DFT results

r²SCAN+rVV10 gives BiLa4PSb2 in P2/m a mean Bader atomic volume of lanthanum of 24.2 Å3, a mean Bader atomic volume of bismuth of 44.4 Å3, a mean Bader atomic volume of antimony of 44.4 Å3 and a mean Bader atomic volume of phosphorus of 37.0 Å3.
r²SCAN predicts that Ga2H6O7Rb2 in Aea2 has an E_f of -1.55 eV/atom.
r²SCAN gives BaMgSi in Pnma an average phonon frequency of the Ba atoms of 80 cm⁻¹, an average phonon frequency of the Mg atoms of 198 cm⁻¹ and an average phonon frequency of the Si atoms of 201 cm⁻¹.
r²SCAN predicts that LuNaPo2 in R-3m has an atomic volume of 33.1 Å^3/atom.
PBEsol gives OsPtSb2Zr2 in P-4m2 a D_calc of 10.69 g/cm^3 and a decomposition energy ΔEd (compound minus competing phases) of -77 meV/atom.
PET-OMat-S+D3(BJ) (machine-learned potential) gives the neutral mercury vacancy (site 2 of 4) in ordered Cd0.5Hg0.5S0.625Te0.375 in Pm (relative to the pure elements, supercell of 32 atoms) an E_f of 1.12 eV.
r²SCAN predicts that Au2In5Sr4 in P2/m has an imaginary part of the dielectric constant due to interband transitions at 0.5 eV of 82, an imaginary part of the dielectric constant due to interband transitions at 0.75 eV of 52, an imaginary part of the dielectric constant due to interband transitions at 1 eV of 33, an imaginary part of the dielectric constant due to interband transitions at 1.25 eV of 24, an imaginary part of the dielectric constant due to interband transitions at 1.5 eV of 17 and an imaginary part of the dielectric constant due to interband transitions at 2 eV of 10.
r²SCAN+rVV10 predicts that C12H14ClN4O7Re in P-1 has a ΔE_hull of 423 meV/atom, a cohesive energy of 4.71 eV/atom, a D_calc of 2.21 g/cm^3 and a formation energy with SOC of -0.251 eV/atom.